DFT results

Na5CeO5 (C2/m) by hybrid DFT (HSE06) => magnitude of the largest O magnetic moment within atomic spheres 0.43 Bohr magnetons
BaO8V4 (C2/m, no. 12) by hybrid DFT (HSE06) => magnitude of the largest V magnetic moment within atomic spheres 1.47 Bohr magnetons
Mn2HfTiO6 (R3) by hybrid DFT (HSE06) => magnitude of the largest Mn magnetic moment within atomic spheres 4.20 Bohr magnetons
BaCoO4Sr (P2_1/m, no. 11) by hybrid DFT (HSE06) => magnitude of the largest Co magnetic moment within atomic spheres 3.02 Bohr magnetons, magnitude of the largest O magnetic moment within atomic spheres 0.42 Bohr magnetons
F6HgSr (R-3m, no. 166) by hybrid DFT (HSE06) => magnitude of the largest Hg magnetic moment within atomic spheres 0.57 Bohr magnetons, magnitude of the largest F magnetic moment within atomic spheres 0.22 Bohr magnetons
Ce3N8Pm4Sm (R-3m, no. 166) by hybrid DFT (HSE06) (remark: 4f moments left out) => magnitude of the largest Ce magnetic moment within atomic spheres 0.82 Bohr magnetons
La2TiCuAs2O2 (P-4m2) by hybrid DFT (HSE06) => magnitude of the largest Ti magnetic moment within atomic spheres 0.47 Bohr magnetons
monoclinic BiMnO3 (C2/c, no. 15) by hybrid DFT (HSE06) => magnitude of the largest Mn magnetic moment within atomic spheres 3.39 Bohr magnetons; vs experimental value: BiMnO3 (monoclinic perovskite, C2): ordered moment = 3.2 μB (for Mn, 20 K, neutron powder diffraction)
CrF6K2Rb (P2_1/c, no. 14) by hybrid DFT (HSE06) => magnitude of the largest Cr magnetic moment within atomic spheres 2.44 Bohr magnetons
InIrNiZr (F-43m, no. 216) by hybrid DFT (HSE06) => magnitude of the largest Ni magnetic moment within atomic spheres 1.05 Bohr magnetons
Mg3N6Ti2V (P-1, no. 2) by hybrid DFT (HSE06) => magnitude of the largest V magnetic moment within atomic spheres 0.76 Bohr magnetons
Co5Mn3O16 (Cm, no. 8) by hybrid DFT (HSE06) => magnitude of the largest Mn magnetic moment within atomic spheres 2.59 Bohr magnetons, magnitude of the largest Co magnetic moment within atomic spheres 1.04 Bohr magnetons
Br4HgMn (R-3m, no. 166) by hybrid DFT (HSE06) => magnitude of the largest Mn magnetic moment within atomic spheres 4.59 Bohr magnetons
Cl12Mn5Sr (C2/m, no. 12) by hybrid DFT (HSE06) => magnitude of the largest Mn magnetic moment within atomic spheres 4.53 Bohr magnetons
cavoite (CaO7V3) by hybrid DFT (HSE06) => magnitude of the largest V magnetic moment within atomic spheres 0.71 Bohr magnetons
AgIrO6Sb (P-31c, no. 163) by hybrid DFT (HSE06) => magnitude of the largest Ir magnetic moment within atomic spheres 1.06 Bohr magnetons, magnitude of the largest O magnetic moment within atomic spheres 0.17 Bohr magnetons
CdF6LiZn (P4_2nm, no. 102) by hybrid DFT (HSE06) => magnitude of the largest Zn magnetic moment within atomic spheres 0.21 Bohr magnetons, magnitude of the largest F magnetic moment within atomic spheres 0.18 Bohr magnetons
CuMn3(PO4)4 (Pm) by hybrid DFT (HSE06) => magnitude of the largest Mn magnetic moment within atomic spheres 3.27 Bohr magnetons, magnitude of the largest Cu magnetic moment within atomic spheres 0.90 Bohr magnetons
CuF6GaK (P2_1/c, no. 14) by hybrid DFT (HSE06) => magnitude of the largest Cu magnetic moment within atomic spheres 0.82 Bohr magnetons
AlCr2O6Sc (R3, no. 146) by hybrid DFT (HSE06) => magnitude of the largest Cr magnetic moment within atomic spheres 2.48 Bohr magnetons
Cr5O8 (C2/m, no. 12) by hybrid DFT (HSE06) => magnitude of the largest Cr magnetic moment within atomic spheres 2.29 Bohr magnetons, magnitude of the largest O magnetic moment within atomic spheres 0.15 Bohr magnetons
BaCuFeGdO5 (P4mm, no. 99) by hybrid DFT (HSE06) => magnitude of the largest Gd magnetic moment within atomic spheres 6.90 Bohr magnetons, magnitude of the largest Fe magnetic moment within atomic spheres 3.75 Bohr magnetons, magnitude of the largest Cu magnetic moment within atomic spheres 0.68 Bohr magnetons, magnitude of the largest O magnetic moment within atomic spheres 0.23 Bohr magnetons
CaCoO8P2 (C2/m, no. 12) by hybrid DFT (HSE06) => magnitude of the largest Co magnetic moment within atomic spheres 3.03 Bohr magnetons, magnitude of the largest O magnetic moment within atomic spheres 0.23 Bohr magnetons
CaFeO5Si (C2/c, no. 15) by hybrid DFT (HSE06) => magnitude of the largest Fe magnetic moment within atomic spheres 3.30 Bohr magnetons
FeLi2O2 (C2/m, no. 12) by hybrid DFT (HSE06) => magnitude of the largest Fe magnetic moment within atomic spheres 3.38 Bohr magnetons, magnitude of the largest O magnetic moment within atomic spheres 0.12 Bohr magnetons
C22H24CuN14O6 (P-1, no. 2) by hybrid DFT (HSE06) => magnitude of the largest Cu magnetic moment within atomic spheres 0.73 Bohr magnetons
Br4IPd (P-1, no. 2) by hybrid DFT (HSE06) => magnitude of the largest Pd magnetic moment within atomic spheres 0.51 Bohr magnetons, magnitude of the largest Br magnetic moment within atomic spheres 0.17 Bohr magnetons
CrTa2O5N (Pmn21) by hybrid DFT (HSE06) => magnitude of the largest Cr magnetic moment within atomic spheres 2.48 Bohr magnetons
C9H12CuN2O7 (P-1, no. 2) by hybrid DFT (HSE06) => magnitude of the largest Cu magnetic moment within atomic spheres 0.76 Bohr magnetons
FeNbO4 (C2/m, no. 12) by hybrid DFT (HSE06) => magnitude of the largest Fe magnetic moment within atomic spheres 3.98 Bohr magnetons
F6FeRh (P-31c, no. 163) by hybrid DFT (HSE06) => magnitude of the largest Fe magnetic moment within atomic spheres 4.12 Bohr magnetons
Ba2Cu3HoO6 (P4/mmm, no. 123) by hybrid DFT (HSE06) (remark: 4f moments left out) => magnitude of the largest Cu magnetic moment within atomic spheres 0.67 Bohr magnetons